Within r²SCAN+rVV10 shifted to the HSE06 gap, Ba1 Ca1 Sb2 Sn1 (space group Cmc2₁, no. 36) is found to have a theoretical onset above band gap of 0.02 eV, an onset of direct absorption at 10 per μm of 0.98 eV, a direct absorption at 589 nm of 42 per μm and an efficiency of an ideal solar cell 0.5 μm thick by direct absorption of 6.4 %.

Cl4 K1 Mn1 (space group C2/c, no. 15) was studied in r²SCAN+U+rVV10 shifted to the HSE06 gap, where its theoretical onset above band gap equals 0.04 eV, its onset of direct absorption at 10 per μm equals 3.03 eV, its direct absorption at 589 nm equals 0.00 per μm and its efficiency of an ideal solar cell 0.5 μm thick by direct absorption equals 12.5 %.

C₁₂H₉ClN₂O₄ (space group P-1, no. 2) was studied in r²SCAN+rVV10 shifted to the HSE06 gap, where its theoretical onset above band gap equals 0.13 eV, its onset of direct absorption at 10 per μm equals 2.99 eV, its direct absorption at 589 nm equals 0.00 per μm and its efficiency of an ideal solar cell 0.5 μm thick by direct absorption equals 17.6 %.

Cs2 Cu2 S4 Ti1 (space group P4₂/mcm, no. 132) was studied in r²SCAN+rVV10 shifted to the HSE06 gap, where its theoretical onset above band gap equals 0.48 eV, its onset of direct absorption at 10 per μm equals 3.37 eV, its direct absorption at 589 nm equals 0.00 per μm and its efficiency of an ideal solar cell 0.5 μm thick by direct absorption equals 3.6 %.

Within r²SCAN shifted to the HSE06 gap+SOC, Ag2 Bi2 Cl2 S3 (space group P-1, no. 2) is found to have a theoretical onset above band gap of 0.22 eV, an onset of direct absorption at 10 per μm of 2.89 eV, a direct absorption at 589 nm of 0.00 per μm and an efficiency of an ideal solar cell 0.5 μm thick by direct absorption of 13.6 %.

Within r²SCAN+rVV10 shifted to the HSE06 gap, Ac1 S3 Sb1 (space group P2₁/m, no. 11) is found to have a theoretical onset above band gap of 0.28 eV, an onset of direct absorption at 10 per μm of 3.19 eV, a direct absorption at 589 nm of 0.00 per μm and an efficiency of an ideal solar cell 0.5 μm thick by direct absorption of 6.2 %.

Ag₂CrO₄ (disilver chromate) (space group Pnma, no. 62) was studied in r²SCAN shifted to the HSE06 gap, where its theoretical onset above band gap equals 0.07 eV, its onset of direct absorption at 10 per μm equals 2.61 eV, its direct absorption at 589 nm equals 0.00 per μm and its efficiency of an ideal solar cell 0.5 μm thick by direct absorption equals 11.1 %.

Within r²SCAN shifted to the HSE06 gap, K2MoH7 (space group C2/c) is found to have a theoretical onset above band gap of 1.75 eV, an onset of direct absorption at 10 per μm of 3.59 eV, a direct absorption at 589 nm of 0.00 per μm and an efficiency of an ideal solar cell 0.5 μm thick by direct absorption of 0.6 %.

Within r²SCAN+rVV10 shifted to the HSE06 gap, RbAu4TlP2 (space group I-4) is found to have a theoretical onset above band gap of 0.23 eV, an onset of direct absorption at 10 per μm of 1.66 eV, a direct absorption at 589 nm of 41 per μm and an efficiency of an ideal solar cell 0.5 μm thick by direct absorption of 24.8 %.

Ce2 Pr1 S6 Tl3 (space group C2/m, no. 12) was studied in r²SCAN+rVV10 shifted to the HSE06 gap (remark: 4f levels left out), where its theoretical onset above band gap equals 0.39 eV, its onset of direct absorption at 10 per μm equals 4.96 eV, its direct absorption at 589 nm equals 0.00 per μm and its efficiency of an ideal solar cell 0.5 μm thick by direct absorption equals 5.2 %.

Cs2 P2 Sn1 (space group Ibam, no. 72) was studied in r²SCAN+rVV10 shifted to the HSE06 gap, where its theoretical onset above band gap equals 0.36 eV, its onset of direct absorption at 10 per μm equals 3.19 eV, its direct absorption at 589 nm equals 0.00 per μm and its efficiency of an ideal solar cell 0.5 μm thick by direct absorption equals 11.0 %.

Within r²SCAN+U shifted to the HSE06 gap, Li4MnRhO6 (space group C2) is found to have a theoretical onset above band gap of 0.02 eV, an onset of direct absorption at 10 per μm of 2.12 eV, a direct absorption at 589 nm of 9.0 per μm and an efficiency of an ideal solar cell 0.5 μm thick by direct absorption of 23.8 %.

Within r²SCAN+rVV10 shifted to the HSE06 gap, Cl6 Na1 Ru1 Tl1 (space group C2, no. 5) is found to have a theoretical onset above band gap of 0.02 eV, an onset of direct absorption at 10 per μm of 1.65 eV, a direct absorption at 589 nm of 1.3 per μm and an efficiency of an ideal solar cell 0.5 μm thick by direct absorption of 26.3 %.

C2 Cu1 N7 Sr6 (space group P2₁/c, no. 14) was studied in r²SCAN shifted to the HSE06 gap, where its theoretical onset above band gap equals 0.12 eV, its onset of direct absorption at 10 per μm equals 3.17 eV, its direct absorption at 589 nm equals 0.00 per μm and its efficiency of an ideal solar cell 0.5 μm thick by direct absorption equals 13.1 %.

F1 Rh1 Se1 (space group C2/m, no. 12) was studied in r²SCAN+rVV10 shifted to the HSE06 gap, where its theoretical onset above band gap equals 0.10 eV, its onset of direct absorption at 10 per μm equals 2.59 eV, its direct absorption at 589 nm equals 1.6 per μm and its efficiency of an ideal solar cell 0.5 μm thick by direct absorption equals 19.4 %.

Pb4 Ra1 Se5 (space group Immm, no. 71) was studied in r²SCAN+rVV10 shifted to the HSE06 gap, where its theoretical onset above band gap equals 0.12 eV, its onset of direct absorption at 10 per μm equals 2.18 eV, its direct absorption at 589 nm equals 9.1 per μm and its efficiency of an ideal solar cell 0.5 μm thick by direct absorption equals 27.8 %.

Rb2MnCl4F2 (space group I4/mmm) was studied in r²SCAN+U+rVV10 shifted to the HSE06 gap, where its theoretical onset above band gap equals 0.18 eV, its onset of direct absorption at 10 per μm equals 2.78 eV, its direct absorption at 589 nm equals 0.00 per μm and its efficiency of an ideal solar cell 0.5 μm thick by direct absorption equals 13.8 %.

Au1 Bi1 Sr1 Te3 (space group P2₁/m, no. 11) was studied in r²SCAN+rVV10 shifted to the HSE06 gap, where its theoretical onset above band gap equals 0.57 eV, its onset of direct absorption at 10 per μm equals 2.04 eV, its direct absorption at 589 nm equals 14 per μm and its efficiency of an ideal solar cell 0.5 μm thick by direct absorption equals 22.3 %.

Am1 H9 Re1 (space group P6₃/mmc, no. 194) was studied in r²SCAN shifted to the HSE06 gap, where its theoretical onset above band gap equals 0.03 eV, its onset of direct absorption at 10 per μm equals 1.83 eV, its direct absorption at 589 nm equals 18 per μm and its efficiency of an ideal solar cell 0.5 μm thick by direct absorption equals 31.8 %.

Ba2 Se5 Sn1 Zn1 (space group Cmc2₁, no. 36) was studied in r²SCAN+rVV10 shifted to the HSE06 gap, where its theoretical onset above band gap equals 0.08 eV, its onset of direct absorption at 10 per μm equals 2.42 eV, its direct absorption at 589 nm equals 7.1 per μm and its efficiency of an ideal solar cell 0.5 μm thick by direct absorption equals 20.6 %.

Na3 Sc1 Te6 U2 (space group C2/m, no. 12) was studied in r²SCAN+rVV10 shifted to the HSE06 gap, where its theoretical onset above band gap equals 0.04 eV, its onset of direct absorption at 10 per μm equals 1.34 eV, its direct absorption at 589 nm equals 5.8 per μm and its efficiency of an ideal solar cell 0.5 μm thick by direct absorption equals 32.0 %.

ordered CuInTe₁.₅S₀.₅ (space group C2, no. 5) was studied in r²SCAN+rVV10 shifted to the HSE06 gap, where its theoretical onset above band gap equals 0.04 eV, its onset of direct absorption at 10 per μm equals 2.02 eV, its direct absorption at 589 nm equals 13 per μm and its efficiency of an ideal solar cell 0.5 μm thick by direct absorption equals 29.9 %.

Ag3 O8 P2 (space group P2₁/c, no. 14) was studied in r²SCAN shifted to the HSE06 gap, where its theoretical onset above band gap equals 0.04 eV, its onset of direct absorption at 10 per μm equals 1.60 eV, its direct absorption at 589 nm equals 54 per μm and its efficiency of an ideal solar cell 0.5 μm thick by direct absorption equals 29.8 %.

BeCdSi2As4 (space group I-4) was studied in r²SCAN shifted to the HSE06 gap, where its theoretical onset above band gap equals 0.23 eV, its onset of direct absorption at 10 per μm equals 2.52 eV, its direct absorption at 589 nm equals 1.8 per μm and its efficiency of an ideal solar cell 0.5 μm thick by direct absorption equals 20.4 %.

Within r²SCAN+U shifted to the HSE06 gap, Cl10 Cs3 S1 U2 (space group I4/mmm, no. 139) is found to have a theoretical onset above band gap of 0.00 eV, an onset of direct absorption at 10 per μm of 1.16 eV and a direct absorption at 589 nm of 0.00 per μm.

NaCmPo₂ (space group R-3m, no. 166) was studied in r²SCAN+rVV10 shifted to the HSE06 gap, where its theoretical onset above band gap equals 0.13 eV, its onset of direct absorption at 10 per μm equals 2.38 eV, its direct absorption at 589 nm equals 6.8 per μm and its efficiency of an ideal solar cell 0.5 μm thick by direct absorption equals 26.6 %.

Within r²SCAN+rVV10 shifted to the HSE06 gap, Ge1 Na2 Se4 U1 (space group P2/m, no. 10) is found to have a theoretical onset above band gap of 0.32 eV, an onset of direct absorption at 10 per μm of 2.44 eV, a direct absorption at 589 nm of 0.92 per μm and an efficiency of an ideal solar cell 0.5 μm thick by direct absorption of 17.4 %.

Within r²SCAN+rVV10 shifted to the HSE06 gap, As2 Be1 Cs2 Rb2 (space group R-3m, no. 166) is found to have a theoretical onset above band gap of 0.74 eV, an onset of direct absorption at 10 per μm of 2.45 eV, a direct absorption at 589 nm of 0.46 per μm and an efficiency of an ideal solar cell 0.5 μm thick by direct absorption of 12.9 %.

F1 Se2 (space group P1, no. 1) was studied in r²SCAN+rVV10 shifted to the HSE06 gap, where its theoretical onset above band gap equals 0.58 eV, its onset of direct absorption at 10 per μm equals 1.82 eV, its direct absorption at 589 nm equals 21 per μm and its efficiency of an ideal solar cell 0.5 μm thick by direct absorption equals 16.7 %.

Within r²SCAN shifted to the HSE06 gap+SOC, Ga1 Pb1 S3 Tl1 (space group Cmcm, no. 63) is found to have a theoretical onset above band gap of 0.23 eV, an onset of direct absorption at 10 per μm of 2.33 eV, a direct absorption at 589 nm of 7.5 per μm and an efficiency of an ideal solar cell 0.5 μm thick by direct absorption of 24.8 %.

Within r²SCAN shifted to the HSE06 gap, Ge2 Li2 Nb1 Os2 V1 (space group P-4m2, no. 115) is found to have a theoretical onset above band gap of 0.81 eV, an onset of direct absorption at 10 per μm of 1.58 eV, a direct absorption at 589 nm of 72 per μm and an efficiency of an ideal solar cell 0.5 μm thick by direct absorption of 10.7 %.

Fe5O7 (space group Cm) was studied in r²SCAN+U shifted to the HSE06 gap, where its theoretical onset above band gap equals 0.66 eV, its onset of direct absorption at 10 per μm equals 1.92 eV and its efficiency of an ideal solar cell 0.5 μm thick by direct absorption equals 13.9 %.